BaPt(AsO₄)₂ in #147 was studied in DFT (r2SCAN), where its O c-axis RMS displacement at 298 K equals 0.117 Å and its u_rms of O perpendicular to c at 298 K equals 0.097 Å.
Within r2SCAN+U, CaFeTi(PO₄)₃ in #161 is found to have a Ca c-axis RMS displacement at 298 K of 0.067 Å, a u_rms of Ca perpendicular to c at 298 K of 0.115 Å, a Fe c-axis RMS displacement at 298 K of 0.064 Å, a u_rms of Fe perpendicular to c at 298 K of 0.075 Å, a Ti c-axis RMS displacement at 298 K of 0.060 Å and a u_rms of Ti perpendicular to c at 298 K of 0.068 Å.
Within DFT (r2SCAN), Nb3B2 in P4/mbm is found to have a Nb c-axis RMS displacement at 298 K of 0.046 Å, a u_rms of Nb perpendicular to c at 298 K of 0.046 Å, a B c-axis RMS displacement at 298 K of 0.065 Å and a u_rms of B perpendicular to c at 298 K of 0.064 Å.
Ba₂Ag₂NpS₅ in #12 was studied in r2SCAN+rVV10, where its Ag a-axis RMS displacement at 298 K equals 0.124 Å, its rms displacement of Ag along the b axis at 298 K equals 0.130 Å, its Ag c-axis RMS displacement at 298 K equals 0.119 Å, its Ba a-axis RMS displacement at 298 K equals 0.105 Å, its rms displacement of Ba along the b axis at 298 K equals 0.093 Å and its Ba c-axis RMS displacement at 298 K equals 0.123 Å.
Within r2SCAN+U, Cs₄CdNi₃F₁₂ in #166 is found to have a Cs c-axis RMS displacement at 298 K of 0.125 Å, a u_rms of Cs perpendicular to c at 298 K of 0.113 Å, a Cd c-axis RMS displacement at 298 K of 0.085 Å, a u_rms of Cd perpendicular to c at 298 K of 0.084 Å, a Ni c-axis RMS displacement at 298 K of 0.081 Å and a u_rms of Ni perpendicular to c at 298 K of 0.091 Å.
BaC₂S₂O₆F₆ (barium trifluoromethanesulfonate) in #15 was studied in r2SCAN+rVV10, where its F a-axis RMS displacement at 298 K equals 0.208 Å, its rms displacement of F along the b axis at 298 K equals 0.239 Å and its F c-axis RMS displacement at 298 K equals 0.285 Å.
Within DFT (r2SCAN), Rb₂UO₂Cl₄·2H₂O in #2 is found to have an O a-axis RMS displacement at 298 K of 0.202 Å, an rms displacement of O along the b axis at 298 K of 0.219 Å, an O c-axis RMS displacement at 298 K of 0.195 Å, a H a-axis RMS displacement at 298 K of 0.308 Å, an rms displacement of H along the b axis at 298 K of 0.293 Å and a H c-axis RMS displacement at 298 K of 0.282 Å.
Fe(H₂PO₂)₃ (iron(III) phosphinate) in #148 was studied in r2SCAN+rVV10, where its Fe c-axis RMS displacement at 298 K equals 0.074 Å, its u_rms of Fe perpendicular to c at 298 K equals 0.115 Å, its H c-axis RMS displacement at 298 K equals 0.186 Å, its u_rms of H perpendicular to c at 298 K equals 0.175 Å, its P c-axis RMS displacement at 298 K equals 0.093 Å and its u_rms of P perpendicular to c at 298 K equals 0.109 Å.
Within DFT (r2SCAN), TiSn9O20 in C2/m is found to have a Ti a-axis RMS displacement at 298 K of 0.059 Å, an rms displacement of Ti along the b axis at 298 K of 0.066 Å, a Ti c-axis RMS displacement at 298 K of 0.068 Å, a Sn a-axis RMS displacement at 298 K of 0.050 Å, an rms displacement of Sn along the b axis at 298 K of 0.057 Å and a Sn c-axis RMS displacement at 298 K of 0.056 Å.
Within DFT (r2SCAN), GaAl₂CrS₆ in #15 is found to have a Cr a-axis RMS displacement at 298 K of 0.079 Å, an rms displacement of Cr along the b axis at 298 K of 0.074 Å, a Cr c-axis RMS displacement at 298 K of 0.071 Å, a S a-axis RMS displacement at 298 K of 0.097 Å, an rms displacement of S along the b axis at 298 K of 0.089 Å and a S c-axis RMS displacement at 298 K of 0.083 Å.
Zn₃Mo₂O₉ in #11 was studied in DFT (r2SCAN), where its Zn a-axis RMS displacement at 298 K equals 0.106 Å, its rms displacement of Zn along the b axis at 298 K equals 0.098 Å, its Zn c-axis RMS displacement at 298 K equals 0.105 Å, its Mo a-axis RMS displacement at 298 K equals 0.091 Å, its rms displacement of Mo along the b axis at 298 K equals 0.084 Å and its Mo c-axis RMS displacement at 298 K equals 0.091 Å.
weberite-type Y₃TaO₇ in #20 was studied in DFT (r2SCAN), where its O a-axis RMS displacement at 298 K equals 0.102 Å, its rms displacement of O along the b axis at 298 K equals 0.086 Å and its O c-axis RMS displacement at 298 K equals 0.080 Å.
RbKS in #62 was studied in r2SCAN+rVV10, where its S a-axis RMS displacement at 298 K equals 0.147 Å, its rms displacement of S along the b axis at 298 K equals 0.138 Å and its S c-axis RMS displacement at 298 K equals 0.142 Å.